Within Vashishta (force field), O₂Si (I-4m2, No. 119) is found to have a cell volume of 616.5 Å³ and a number of atoms in the cell of 30.
MgPd₄Sn₂Y (R-3m, No. 166) was studied in r²SCAN, where its cell volume (hexagonal axes) equals 435.3 Å³ and its number of formula units Z equals 3.
Within LDA, Na2TeF6 (P-31c) is found to have a cell volume of 248.6 Å³ and a number of formula units Z of 2.
Se₄TaTl (P-6m2, No. 187) was studied in rev-vdW-DF2, where its cell volume (Z = 1) equals 143.0 Å³ and its volume per atom equals 23.83 Å³.
Within rev-vdW-DF2, CrPtSTe (R3m, No. 160) is found to have a cell volume (hexagonal axes, Z = 3) of 264.3 Å³.
La4Ni2N (C2/m) was studied in r²SCAN, where its cell volume (Z = 2) equals 328.9 Å³ and its volume per atom equals 23.49 Å³.
Within GGA-PBEsol, CaGeO₇SiTi (P1, No. 1) is found to have a cell volume of 131.5 Å³, a number of formula units Z of 1 and a volume per atom of 11.95 Å³.
Within r²SCAN, AgBa₂O₆Ru (Pmmn, No. 59) is found to have a cell volume (Z = 2) of 285.4 Å³.
Within PET-MAD-S 1.6 (machine-learned potential), CKNO (R3m, No. 160) is found to have a cell volume (hexagonal axes) of 238.3 Å³, a number of formula units Z of 3 and a volume per atom of 19.86 Å³.
Within r2SCAN+rVV10+SOC, Sr4As2ClBr (P2/m) is found to have a cell volume of 252.9 Å³, a number of formula units Z of 1 and a volume per atom of 31.62 Å³.
Al₃InN₄ (Cm, No. 8) was studied in r²SCAN, where its cell volume equals 185.8 Å³ and its number of formula units Z equals 2.
InGaPSb (R3m) was studied in r²SCAN, where its cell volume (hexagonal axes) equals 329.6 Å³, its number of atoms in the cell equals 12 and its volume per atom equals 27.47 Å³.